Pnma Ni2Ge(001) on Pmc21 ScAlN2(100) [wurtzite (11-20)] by r²SCAN+rVV10 (remark: this method failed a lab check: work of separation) -> work of separation 2.30 J/m²
trigonal BeF2(10-11)/cubic NaBr(100) by r²SCAN+rVV10 -> work of separation 0.564 J/m², shortest nearest-neighbour distance across the interface 2.12 Å
monoclinic Cu6Sn5(100)/cubic Nb3Ge(110) by r²SCAN+rVV10 -> work of separation 3.57 J/m², shortest nearest-neighbour distance across the interface 2.50 Å, contact potential V_c 0.775 eV
tetragonal NbRu(111)/tetragonal NbGa3(112) by r²SCAN+rVV10 -> work of separation 4.09 J/m², shortest nearest-neighbour distance across the interface 2.40 Å, contact potential V_c 0.197 eV
orthorhombic Fe3C(110)/trigonal BaMg2P2(10-11) by r²SCAN+rVV10 (remark: this method failed a lab check: work of separation) -> work of separation 1.36 J/m²
cubic Au(100)/tetragonal BaTe3(001), fit 3 by r²SCAN+rVV10 (remark: this method failed a lab check: work of separation) -> work of separation 0.912 J/m²
hexagonal SrAg5(0001)/hexagonal LiPd(0001) by r²SCAN+rVV10 -> work of separation 2.43 J/m², shortest nearest-neighbour distance across the interface 2.61 Å, contact potential V_c -1.61 eV
orthorhombic NiSi(111)/orthorhombic Rb2PtS2(011) by r²SCAN+rVV10 (remark: this method failed a lab check: work of separation) -> work of separation 1.04 J/m²
cubic SrF2(111)/rhombohedral RbYS2(0001) by r²SCAN+rVV10 -> work of separation 0.203 J/m², shortest nearest-neighbour distance across the interface 3.02 Å, interfacial dipole shift 0.532 eV
Ag(001) on Co2Si-structured Ni2Si(210) by r²SCAN+rVV10 -> work of separation 2.38 J/m², W_adh (upper limit 2 × metal surface energy) 2.38 J/m², contact angle θ 33 °, interfacial distance 1.91 Å
trigonal Ti2O(0001)/cubic Cu(110), fit 3 by r²SCAN+rVV10 -> work of separation 4.07 J/m², shortest nearest-neighbour distance across the interface 2.50 Å, contact potential V_c 0.255 eV
orthorhombic Cu3Sn(021)/rhombohedral Bi2Te2S(0001) by r²SCAN+rVV10 (remark: this method failed a lab check: work of separation) -> work of separation 0.52 J/m²